First-principles data

According to r2SCAN and r2SCAN+rVV10, C4H12BKO12Sr (P1) (remark: signs depend on the cell's orientation) has an ionic contribution to the Pockels coefficient r<sub>33</sub> of -0.78 pm/V, an ionic contribution to the Pockels coefficient r<sub>13</sub> of -0.40 pm/V, an ionic contribution to the Pockels coefficient r<sub>22</sub> of 0.47 pm/V, an ionic contribution to the Pockels coefficient r<sub>43</sub> of -0.40 pm/V, an ionic contribution to the Pockels coefficient r<sub>12</sub> of -0.43 pm/V and an ionic contribution to the Pockels coefficient r<sub>41</sub> of 0.15 pm/V.

At the DFT-r2SCAN level, Ba<sub>4</sub>Hf<sub>3</sub>TiO<sub>12</sub> (Amm2) (remark: signs depend on the cell's orientation) shows an ionic contribution to the Pockels coefficient r<sub>51</sub> of 4.37 pm/V, an ionic contribution to the Pockels coefficient r<sub>33</sub> of 2.96 pm/V, an ionic contribution to the Pockels coefficient r<sub>13</sub> of 1.77 pm/V, an ionic contribution to the Pockels coefficient r<sub>42</sub> of 1.69 pm/V and an ionic contribution to the Pockels coefficient r<sub>23</sub> of 1.32 pm/V.

At the DFT-r2SCAN level, Mg<sub>2</sub>CdS<sub>3</sub> (Fdd2) (remark: signs depend on the cell's orientation) shows an ionic contribution to the Pockels coefficient r<sub>13</sub> of -0.20 pm/V, an ionic contribution to the Pockels coefficient r<sub>23</sub> of 0.13 pm/V, an ionic contribution to the Pockels coefficient r<sub>42</sub> of 0.07 pm/V, an ionic contribution to the Pockels coefficient r<sub>51</sub> of -0.07 pm/V and an ionic contribution to the Pockels coefficient r<sub>33</sub> of 0.01 pm/V.

According to r2SCAN and r2SCAN+rVV10, CdZnSe2 (Cm) (remark: signs depend on the cell's orientation) has an ionic contribution to the Pockels coefficient r<sub>11</sub> of -0.49 pm/V, an ionic contribution to the Pockels coefficient r<sub>42</sub> of 0.61 pm/V, an ionic contribution to the Pockels coefficient r<sub>23</sub> of 0.29 pm/V, an ionic contribution to the Pockels coefficient r<sub>31</sub> of 0.32 pm/V, an ionic contribution to the Pockels coefficient r<sub>53</sub> of 0.23 pm/V and an ionic contribution to the Pockels coefficient r<sub>33</sub> of -0.24 pm/V.